First-principles data

compound	symmetry	functional	result
Tl<sub>5</sub>OCl<sub>2</sub>F	No. 36	r2SCAN+rVV10	nearest neighbours (Tl–O) 2.30 Å; nearest neighbours (Tl–F) 2.47 Å; nearest neighbours (Tl–Cl) 2.97 Å
La3Mg2Pd4	C2/m	r²SCAN	nearest neighbours (Mg–Pd) 2.68 Å; nearest neighbours (La–Pd) 2.99 Å
ZrAgZn<sub>2</sub>	No. 63	r²SCAN	nearest neighbours (Zn–Zn) 2.45 Å; nearest neighbours (Ag–Zn) 2.60 Å; nearest neighbours (Zr–Ag) 2.88 Å
C<sub>16</sub>H<sub>16</sub>Ag<sub>2</sub>F<sub>6</sub>N<sub>2</sub>O<sub>6</sub>S<sub>4</sub>	No. 2	r2SCAN+rVV10	nearest neighbours (C–H) 1.08 Å; nearest neighbours (C–F) 1.34 Å; nearest neighbours (C–N) 1.34 Å; nearest neighbours (O–S) 1.45 Å; nearest neighbours (C–S) 1.78 Å; nearest neighbours (Ag–N) 2.23 Å
TlPbNpCl<sub>6</sub>	No. 163	r2SCAN+U	nearest neighbours (Np–Cl) 2.76 Å; nearest neighbours (Pb–Cl) 2.90 Å; nearest neighbours (Tl–Cl) 3.23 Å
Ba10Bi7Sb3O30	P-1	r²SCAN	nearest neighbours (Sb–O) 2.00 Å; nearest neighbours (Bi–O) 2.11 Å; nearest neighbours (Ba–O) 2.70 Å
K2Zn2Mo3O12	P21/c	r²SCAN	nearest neighbours (Mo–O) 1.72 Å; nearest neighbours (Zn–O) 2.01 Å; nearest neighbours (K–O) 2.66 Å
PmSc(BO<sub>3</sub>)<sub>2</sub>	No. 148	r²SCAN	nearest neighbours (B–O) 1.38 Å; nearest neighbours (Sc–O) 2.11 Å; nearest neighbours (Pm–O) 2.39 Å
CsNpBr<sub>4</sub>	No. 63	r2SCAN+U	nearest neighbours (Np–Br) 2.82 Å; nearest neighbours (Cs–Br) 3.66 Å
La<sub>2</sub>NiSn	No. 62	r²SCAN	nearest neighbours (Ni–Ni) 2.63 Å; nearest neighbours (La–Ni) 2.70 Å; nearest neighbours (Ni–Sn) 2.74 Å
RaZrO<sub>3</sub>	No. 221	r²SCAN	nearest neighbours (Zr–O) 2.12 Å; nearest neighbours (Ra–O) 3.00 Å
Hf2Ti4In3N3	C2/c	r²SCAN	nearest neighbours (Ti–N) 2.11 Å; nearest neighbours (Hf–N) 2.20 Å; nearest neighbours (Hf–In) 3.01 Å
LaAg<sub>8</sub>Se<sub>6</sub>	No. 148	r²SCAN	nearest neighbours (Ag–Se) 2.60 Å; nearest neighbours (La–Se) 3.03 Å
V<sub>3</sub>Rh<sub>4</sub>Cu	No. 51	r²SCAN	nearest neighbours (V–Rh) 2.54 Å; nearest neighbours (Rh–Cu) 2.60 Å
Sc<sub>4</sub>SnSiN	No. 63	r²SCAN	nearest neighbours (Sc–N) 2.15 Å; nearest neighbours (Sc–Sn) 2.90 Å; nearest neighbours (Sc–Si) 2.91 Å
tetragonal ScSnTaO6	P42nm	r²SCAN	nearest neighbours (Ta–O) 1.97 Å; nearest neighbours (Sn–O) 2.06 Å; nearest neighbours (Sc–O) 2.09 Å
orthorhombic BaSi2	Pnma	r²SCAN	nearest neighbours (Si–Si) 2.38 Å; nearest neighbours (Ba–Si) 3.39 Å
NaLaCdBr<sub>6</sub>	No. 163	r2SCAN+rVV10	nearest neighbours (Cd–Br) 2.78 Å; nearest neighbours (La–Br) 2.94 Å; nearest neighbours (Na–Br) 2.96 Å
Y<sub>3</sub>Sc<sub>3</sub>Ni	No. 12	r²SCAN	nearest neighbours (Sc–Ni) 2.47 Å; nearest neighbours (Y–Ni) 2.69 Å; nearest neighbours (Sc–Sc) 3.26 Å
NiSn<sub>4</sub>	No. 70	r²SCAN	nearest neighbours (Ni–Sn) 2.61 Å
Tl<sub>2</sub>AgCdBr<sub>5</sub>	No. 36	r2SCAN+rVV10	nearest neighbours (Ag–Br) 2.58 Å; nearest neighbours (Cd–Br) 2.77 Å; nearest neighbours (Tl–Br) 3.20 Å
Nb<sub>5</sub>Ge<sub>3</sub>C	No. 193	r²SCAN	nearest neighbours (Nb–C) 2.22 Å; nearest neighbours (Nb–Ge) 2.68 Å
VCoRhCu	No. 216	r²SCAN	nearest neighbours (Co–Cu) 2.51 Å; nearest neighbours (V–Co) 2.51 Å; nearest neighbours (V–Rh) 2.51 Å
Y<sub>3</sub>HfN<sub>4</sub>	No. 65	r²SCAN	nearest neighbours (Hf–N) 2.29 Å; nearest neighbours (Y–N) 2.39 Å